Calculated properties

When Ta vacancy in TaO(PO4) (Pnma) (in the growth that favours it most) is calculated with r2SCAN with HSE06 band edges (remark: further charges may be stable; By its imaginary polar vibration the perfect crystal would distort at 0 K, and these numbers are for the undistorted form), the E_f(q = +3, EF = E_VBM) is 5.41 eV, the E_f(q = +2, EF = E_VBM) is 6.16 eV, the E_f(q = +1, EF = E_VBM) is 7.50 eV, the E_f(q = 0, EF = E_VBM) is 8.80 eV, the E_f(q = -1, EF = E_VBM) is 10.59 eV and the E_f(q = -2, EF = E_VBM) is 13.59 eV.
When Y₅SiSe₄ (I4/m, no. 87) is calculated with DFT-r2SCAN (remark: metallic, and in good metals electrons carry most of the heat), the bulk/shear modulus ratio is 1.66, the speed of sound (longitudinal) is 5.13 km/s, the S-wave velocity VS is 2.97 km/s, the mean sound velocity vm is 3.29 km/s, the TD is 339 K and the minimum phonon thermal conductivity is 0.73 W/m·K.
We ran r2SCAN+U on BaVO₃ (C222₁, no. 20) and found that its valence band effective density of states Nv at room temperature is 6.5e+19 cm^-3, its energy separation to the next valence band of the same spin is 0.00 eV and its energy distance to the opposite-spin VBM is 1.49 eV.
When InAlPAs (Pmm2, no. 25) (-0.75% strain applied along the [001] axis) is calculated with GW (G0W0 from HSE06), the computed direct band gap is 1.910 eV.
We ran r2SCAN+SOC on electrons in Rb3Ta(O2)4 (I-42m) and found that its maximum power factor per unit relaxation time (PF/τ) at room temperature is 11 ×10¹⁰ W/(m K² s), its maximum power factor per unit relaxation time (PF/τ) at 600 K is 22 ×10¹⁰ W/(m K² s) and its maximum power factor per unit relaxation time (PF/τ) at 900 K is 27 ×10¹⁰ W/(m K² s).
When HfTi2AgN (P4/mmm) is calculated with DFT-r2SCAN, the bulk modulus K is 171 GPa.
When Y₂PO (Pmmn, no. 59) is calculated with DFT-r2SCAN, the ε′(633 nm) is 5.5 and the imaginary part of the dielectric function at 633 nm is 3.0.
When L10 FePd (P4/mmm) is calculated with r2SCAN with spin-orbit coupling in second variation, the orbital magnetic moment of the most magnetic atom (r2SCAN) is 0.055 μ_B.